{"formula": "Gd₃Nb₀.₅Sb₀.₅O₇", "sg": "Cmcm", "case": "random alloy", "xc": "DFT-r2SCAN", "remark": "The cell didn't keep the structure that is given, since the atoms of one kind of site moved 0.18 Å together, so its values are those of a distorted form", "average Nb–O bond length [Å]": 1.99, "average Sb–O bond length [Å]": 1.98}
{"formula": "Cd0.625Rh0.375Se", "sg": "P63mc", "case": "random alloy", "xc": "r²SCAN+rVV10", "remark": "The cell didn't keep the structure that is given, since its atoms moved up to 0.9 Å from their sites, so its values are those of a distorted form", "average Cd–Se bond length [Å]": 2.65, "average Rh–Se bond length [Å]": 2.42}